Computed values

DFT (r2SCAN) gives Cs2O (Pnnm) an enthalpy of formation of -1.06 eV atom⁻¹. In the lab, Cs2O (hexagonal, R-3m) shows a formation enthalpy of -346 kJ/mol, or -1.195 eV/atom (298 K).
SevenNet-0 (machine-learned potential) gives LiTiHf2O6 (I4/m) an enthalpy of formation of -2.71 eV atom⁻¹.
HSE06+D3 predicts that Ba2TiGe2O8 (Cmm2) has an enthalpy of formation of -2.63 eV atom⁻¹.
DFT (r2SCAN) gives cubic antiperovskite Ba3SnO an enthalpy of formation of -1.62 eV atom⁻¹.